Simulation summary

Ba (space group Im-3m) / PET-OMAD-S (machine-learned potential) / unit cell volume: 116.3 Å³ / number of atoms in the cell: 2